{"formula": "B1 YSb", "xc": "B3LYP", "isotropic shear modulus [GPa]": 40.0, "E (polycrystalline average) [GPa]": 98.1, "isotropic Poisson's ratio": 0.224, "elastic modulus C11 [GPa]": 135, "elastic modulus C12 [GPa]": 21.2, "elastic modulus C13 [GPa]": 21.2}
{"formula": "CsCrSnSe4", "sg": "#6", "xc": "r2SCAN+rVV10", "Néel temperature T_N [K]": 87, "molecular-field ordering temperature [K]": 204, "Weiss constant θ [K]": 27, "total magnon bandwidth W_mag [meV]": 58, "maximum magnon propagation speed [km/s]": 15}
{"formula": "film of TiSi (110) on Bi (01-12)", "xc": "r2SCAN+rVV10", "ideal work of separation [J/m2]": 1.18, "shortest distance across the interface [angstrom]": 2.72, "contact potential difference V_CPD [eV]": 0.277}
{"formula": "film of OsAs2 (010) on GaP (110)", "xc": "r2SCAN+rVV10", "ideal work of separation [J/m2]": 1.83, "shortest distance across the interface [angstrom]": 2.46, "interface dipole barrier [eV]": -0.195}